r2SCAN+U gives SrMg$_{14}$NiO$_{16}$ [P4/mmm, no. 123] an average Bader volume of Sr of 12.9 Å3, an average Bader volume of Mg of 4.6 Å3, an average Bader volume of Ni of 8.9 Å3 and an average Bader volume of O of 14.4 Å3. r2SCAN meta-GGA predicts that Ba$_{4}$YSbO$_{8}$ [Cmmm, no. 65] has an energy above the convex hull of 0.0 meV/atom, a cohesive energy of 5.59 eV/atom, a theoretical density of 6.17 g/cc and a spin-orbit-corrected formation energy per atom of -2.906 eV/atom. r2SCAN meta-GGA predicts that Na$_{4}$Cd$_{2}$S$_{2}$TeSe [Cm, no. 8] has a low-frequency dielectric constant of 11.4. SOGGA gives Ta2N [P-31m] a D(E) averaged from about 0.4 eV below to about 0.4 eV above E$_{F}$ of 0.363 states/eV per atom. optB88-vdW gives IrPd$_{2}$ [Pnma, no. 62] (using the CoPd$_{2}$ cell parameters) a D(E) averaged from about 0.4 eV below to about 0.4 eV above E$_{F}$ of 1.325 states/eV per atom. r2SCAN meta-GGA predicts that Rh$_{3}$CuIn$_{4}$ [I4/mmm, no. 139] has a shear modulus of elasticity of 39.4 GPa, an E of 109 GPa, a Poisson's ratio σ of 0.38, a theoretical density of 10.4 g/cc, a bulk modulus (K) of 147 GPa and a universal anisotropy of 4.0. r2SCAN meta-GGA predicts that LaAg$_{4}$Zn$_{8}$ [I4/mmm, no. 139] has a ħω_p (intraband, unscreened) of 5.04 eV, a smallest principal value of unscreened ħω_p of 4.69 eV, a position of the lowest plasmon resonance of 10.27 eV, a quasi-static Q$_{LSPR}$ (−ε$_{1}$/ε$_{2}$) at 633 nm of 0.83, an absorptance averaged over the solar spectrum in the opaque limit of 24 % and a visible transmittance T$_{vis}$ at a film thickness of 10 nm of 28 %. r2SCAN+rVV10 gives C$_{6}$H$_{6}$FN [Pca2$_{1}$, no. 29] an electron DOS mass m$_{de}$ of 1.7 mₑ, an effective density of states in the conduction band at 300 K of 5.7e+19 cm⁻³, an energy separation to the next conduction band of 0.00 eV, a hole effective mass m$_{h}$* of 3.2 mₑ, a m$_{dh}$* of 4.0 mₑ and an effective valence band density of states (300 K) of 2e+20 cm⁻³. r2SCAN+rVV10 with HSE06 band edges predicts that interstitial H in MgCdGe2As4 [I-4] has a transition level (-/+) above E$_{v}$ of 0.88 eV and a transition level (-/+) below E$_{c}$ of 0.23 eV. r2SCAN+rVV10 gives Cs2Ca3Br8 [C2/m] a mean Bader charge on cesium atoms of 0.86 e, a mean Bader charge on calcium atoms of 1.57 e and a mean Bader charge on bromine atoms of -0.80 e. r2SCAN+rVV10 predicts that AgTeSe$_{4}$ [P2/c, no. 13] has an electric field gradient V$_{zz}$ at Ag of -5.40 ×10²¹ V/m², a (V$_{xx}$ − V$_{yy}$)/V$_{zz}$ at the Ag site of 0.47, an electric field gradient V$_{zz}$ at Te of -72.0 ×10²¹ V/m² and a (V$_{xx}$ − V$_{yy}$)/V$_{zz}$ at the Te site of 0.08. HSE06 hybrid DFT predicts that InPS$_{3}$Se [P1, no. 1] (uniaxially strained by -3% along [001]) has a calculated minimum vertical band gap of 3.312 eV.